Formula	Space group	Theory	Magnetic moment per atom [μB per atom]
monoclinic ZnCdHg2SeS3	Cm	r2SCAN	0.00
Rb5O2	C2/m	r2SCAN+rVV10	0.00
orthorhombic Ir5CoFe6	Immm	r2SCAN	2.22
FePt4	I4/m	TM	0.84
monoclinic NpLi2K2Te4	C2/m	r2SCAN+rVV10	0.00
EuPt2H6	P4/mmm	r2SCAN	0.00
monoclinic PtCo5	Cm	r2SCAN	1.60
orthorhombic Ga2SiO5	Pnnm	r2SCAN	0.00